First-principles data

compound, space group, functional, wavelength of the dip in R(λ) [nm], R at the reflectance dip [%]
intermetallic ZrNiIn5, P4/mmm, r2SCAN meta-GGA, 610, 55
intermetallic HfPt6Sn, P4/mmm, r2SCAN meta-GGA, 550, 54
scandium tin antimonide (Sc6SnSb5), C2/m, r2SCAN+rVV10, 560, 42
intermetallic ScRhCuZn, F-43m, r2SCAN meta-GGA, 510, 40